DFT results

DFT (r2SCAN) gives ThNi2P2 (P4/nmm) a ΔEf of -1.07 eV atom⁻¹. r2SCAN+rVV10 gives Ir(100)/BaWO4(001) a minimum interfacial distance of 2.07 Å and an interfacial dipole energy of 1.79 eV.